| formula | symmetry | method | result |
|---|---|---|---|
| Ta3Al2C (tantalum aluminum carbide) | P4_132 | r²SCAN | mean Bader charge (Ta) 0.63 e; mean Bader charge (Al) 0.03 e; mean Bader charge (C) -1.97 e |
| Mg-Cu-Au compound Mg6CuAu5 | Cmmm | r²SCAN | mean Bader charge (Mg) 1.61 e; mean Bader charge (Cu) -0.93 e; mean Bader charge (Au) -1.75 e |
| Hf-Cu compound Hf3Cu8 | Pnma | r²SCAN | mean Bader charge (Hf) 1.54 e; mean Bader charge (Cu) -0.58 e |
| Ba-Ag-In-Pb compound BaAgIn2Pb | I4mm | r²SCAN | mean Bader charge (Ba) 1.28 e; mean Bader charge (Ag) -0.59 e; mean Bader charge (In) 0.01 e; mean Bader charge (Pb) -0.72 e |
| La-Ni-Au compound La8NiAu2 | C2/m | r²SCAN | mean Bader charge (La) 0.74 e; mean Bader charge (Ni) -1.81 e; mean Bader charge (Au) -2.06 e |
| EuIr3Ge7 (europium iridium germanide) | R-3c | r²SCAN | mean Bader charge (Eu) 1.46 e; mean Bader charge (Ir) -0.99 e; mean Bader charge (Ge) 0.22 e |
| C10H15Cl2N3Zn | P-1 | r²SCAN+rVV10 | mean Bader charge (N) -1.26 e; mean Bader charge (H) 0.08 e; mean Bader charge (Zn) 1.22 e; mean Bader charge (C) 0.28 e; mean Bader charge (Cl) -0.71 e |
| Cs3VO(CO3)(O2)2 | Cm | r²SCAN | mean Bader charge (Cs) 0.90 e; mean Bader charge (V) 2.22 e; mean Bader charge (C) 2.33 e; mean Bader charge (O) -0.91 e |
| C34H28N4 | C2/m | r²SCAN+rVV10 | mean Bader charge (C) 0.11 e; mean Bader charge (H) 0.04 e; mean Bader charge (N) -1.22 e |
| CaAl2Ge2O8 | P-3 | r²SCAN | mean Bader charge (Ca) 1.68 e; mean Bader charge (Al) 2.57 e; mean Bader charge (Ge) 2.51 e; mean Bader charge (O) -1.48 e |
| thallium iodide | Fm-3m | r²SCAN+rVV10 | mean Bader charge (Tl) 0.59 e; mean Bader charge (I) -0.59 e |
| Rb2MnBr4 (rubidium manganese bromide) | I4/mmm | r²SCAN+U+rVV10 | mean Bader charge (Rb) 0.86 e; mean Bader charge (Mn) 1.36 e; mean Bader charge (Br) -0.77 e |
| SrYCoO4 | P1 | r²SCAN+U | mean Bader charge (Sr) 1.58 e; mean Bader charge (Y) 2.21 e; mean Bader charge (Co) 1.49 e; mean Bader charge (O) -1.32 e |
| face-centered cubic thallium | - | r²SCAN | mean Bader charge (Tl) 0.00 e |
| Ti5Rh6Ge (titanium rhodium germanide) | P2/m | r²SCAN | mean Bader charge (Ti) 1.40 e; mean Bader charge (Rh) -1.19 e; mean Bader charge (Ge) 0.15 e |
| La6GeN4 | Cmcm | r²SCAN | mean Bader charge (La) 1.52 e; mean Bader charge (Ge) -1.78 e; mean Bader charge (N) -1.83 e |